First-principles data

With r²SCAN, we obtain for Sr$_2$Al$_7$Ge [P4mm] a logarithmic mean energy of the phonons that couple in r2SCAN of 15.7 meV, a London penetration depth without defects in r2SCAN of 51 nm, a coherence length without defects in r2SCAN of 835 nm and a product of λ and the phonons' mean square energy in r2SCAN of 230 meV².
Calculations on TaNiPt$_2$ [I4/mmm] with r²SCAN yield a logarithmic mean energy of the phonons that couple in r2SCAN of 15.8 meV and a product of λ and the phonons' mean square energy of 55 meV².